First-principles data

crystal	symmetry	case	method	remark	result
AuFeO3	C2/m, No. 12	-	r2SCAN+U	-	B/G 3.69; longitudinal elastic wave velocity (v_l) 4.69 km/s; shear sound velocity 2.09 km/s; average elastic wave velocity v_m 2.36 km/s; T_D 303 K; κ_L,min 0.92 W/(m·K)
CsTa3O6(SeO3)2	P-3m1	-	r2SCAN meta-GGA	-	bulk modulus K 56 GPa
K3AgGe4	Pmmn	-	r2SCAN shifted to the HSE06 gap	-	computed offset of the absorption onset above the band gap 0.55 eV; threshold energy for direct absorption of 10 per micrometer 1.95 eV; maximum theoretical PV efficiency for a 0.5-micrometer-thick absorber (direct absorption only) 16.8 %
Mg4ZnO5	C2/m	at 600 K	r2SCAN meta-GGA	-	frequency at which the normalised accumulated lattice thermal conductivity for 100 nm crystallites reaches 50% 213 cm-1; frequency at which the normalised accumulated lattice thermal conductivity for 100 nm crystallites reaches 90% 451 cm-1
Li2Se(110) [Fm-3m] on Cu2CdGeTe4(001) [I-42m]	-	-	r2SCAN+rVV10 with HSE06 band edges	-	barrier height for holes going from Li2Se to Cu2CdGeTe4 -1.48 eV; barrier height for electrons going from Cu2CdGeTe4 to Li2Se 1.67 eV
CsNpSnSe3	P21/m	-	r2SCAN+rVV10	-	N_v at 300 K 6.6e+19 per cm³; energy separation to the next valence band of the same spin 0.05 eV; ΔE to VB top of opposite spin 0.93 eV
FeCr2	P-3m1, No. 164	under 2.5 GPa	r2SCAN meta-GGA	doubtful	lowest zone-center optical phonon frequency (negative if imaginary) 189.1 cm-1
W2P3	P6_3/mmc, No. 194	-	r2SCAN+D3(BJ)	-	lowest zone-center optical phonon frequency (negative if imaginary) -28.96 cm-1
VPaSiO6	P312, No. 149	-	r2SCAN meta-GGA	-	electron effective mass 6.60 m_0
La4AuAsSe2	P2/m	-	r2SCAN+rVV10	-	ΔE_f -1.77 eV atom⁻¹
Ba3Sc4O9	R-3m	O vacancy, site 18h at 0.16 0.84 0.78, in the growth that favours it most	r2SCAN with HSE06 band edges	further charges may be stable	energy of defect formation with the Fermi level at the gap centre -1.39 eV
AuSbO2	R-3m, No. 166	-	AM05	-	computed bandgap energy 0.00 eV
B1 scandium nitride	-	(210) surface plane, ScN-terminated, with ScN beneath, from the bulk band edges	r2SCAN meta-GGA	-	E_vac − E_CBM 3.34 eV
Ti4N3	Cmmm, No. 65	(201) surface plane	r2SCAN meta-GGA	-	work function φ 3.00 eV
LiCl(100) [Fm-3m] on BiVO4(010) [C2/c]	-	-	r2SCAN+rVV10 with HSE06 band edges	-	barrier height for holes going from LiCl to BiVO4 -0.0605 eV; barrier height for electrons going from BiVO4 to LiCl 4.69 eV
InMoIr2	P4/mmm, No. 123	-	r2SCAN meta-GGA	-	ρ × λ (worst axis) 9.69 ×10⁻¹⁶ Ω m²
molybdenum dinitride	P-6m2, No. 187	-	r2SCAN with spin–orbit coupling	The undoped crystal's own electrons and holes change the coefficient by 10 μV/K or more up to 10¹⁸ per cm³ at 900 K, and the second set's often at heavier doping and lower temperature too. Those values hang on the gap, and on giving electrons and holes the same relaxation time. r2SCAN usually makes a gap too narrow. HSE06 gives these bands a gap of 1.17 eV	intrinsic S_aa(600 K) 25 μV K⁻¹; intrinsic S_aa(900 K) 36 μV K⁻¹; intrinsic c-axis thermopower at 600 K 509 μV K⁻¹; intrinsic c-axis thermopower at 900 K 323 μV K⁻¹
Fm-3m MgO(100) on Imma Zn2SnO4(001) [spinel (100)], fit 2	-	-	r2SCAN+rVV10 with HSE06 band edges	-	barrier height for holes going from MgO to Zn2SnO4 0.0740 eV; barrier height for electrons going from Zn2SnO4 to MgO 3.95 eV
In2BrCl	Amm2, No. 38	-	r2SCAN+rVV10	-	energy above the convex hull 11 meV/atom; cohesive energy per atom 2.89 eV atom⁻¹; mass per unit volume 4.82 g/cm3
TiSn2S3Se3	P3m1, No. 156	-	rVV10	-	mass per unit volume 4.748 g/cm3; average nearest-neighbour interatomic distance 2.619 Å; unit cell dimension a 3.737 Å; unit cell dimension c 17.88 Å; mean bond length between the Sn site and its 6 nearest neighbours 2.675 Å
CaZnMo2O8	I-4	-	DFT-LDA	-	computed bandgap energy 2.26 eV
SrPF7	P-1, No. 2	conduction electrons	r2SCAN with spin–orbit coupling	-	Seebeck coefficient S at T = 900 K and doping concentration 1e+18 cm⁻³ -573 μV K⁻¹; Seebeck coefficient S at T = 900 K and doping concentration 1e+19 cm⁻³ -376 μV K⁻¹; Seebeck coefficient S at T = 900 K and doping concentration 1e+20 cm⁻³ -188 μV K⁻¹
Cs5AuCl4	I4/mmm	on the lattice of Cs5AuBr4	GGA-PBEsol	-	lowest zone-center optical phonon frequency (negative if imaginary) 16.69 cm-1; ε_∞ (isotropic average) 2.624; direction-averaged n(0) 1.620; refractive index difference n_e − n_o -0.031
glassy Te-Sb-Ge (29 at.% Sb and 9 at.% Ge, balance Te)	-	-	r2SCAN+rVV10	a learned potential made the glass	average Born effective charge of Ge 2.23 e; average Born effective charge of Sb 3.32 e; average Born effective charge of Te -1.87 e